First-principles data

| Formula | Symmetry | Theory | EFG V_zz (Sr) [×10²¹ V/m²] | EFG asymmetry (Sr) | Sr quadrupolar coupling magnitude [MHz] | Maximum strontium nuclear quadrupole resonance (NQR) frequency [MHz] | EFG V_zz (In) [×10²¹ V/m²] | EFG asymmetry (In) |
|---|---|---|---|---|---|---|---|---|
| SrInGaF6 | P312 | DFT-r2SCAN | 9.37 | 0.00 | 69.1 | 11.5 | -0.41 | 0.00 |